At the DFT-r2SCAN level, Ni2AgCu2Al5 (C2/m) (+2.4% biaxial strain in the (010) plane) shows a first-shell Ni bond distance (max.) of 2.854 Å and a lattice strain perpendicular to the (010) planes of -1.519 %.